Crystal	Space group	Case	Functional	Site-averaged size of the atomic-sphere spin moment on nickel [μ_B]
Ni(Ta<sub>0.75</sub>Sb<sub>0.25</sub>)<sub>2</sub>O<sub>6</sub>	P4<sub>2</sub>/mnm, #136	random solid solution	r2SCAN+U	1.71